Computed values

crystal & space group & theory & result \\
\hline
tetragonal TlAuTe$_{2}$ & I$\bar{4}$m2 & PBEsol+D4 & unit-cell volume (Z = 2) 220.5 Å³ \\
tetragonal ordered HgTe$_{0.5}$S$_{0.5}$ & P$\bar{4}$m2 & LDA & unit-cell volume 116.5 Å³; number of atoms in the cell 4 \\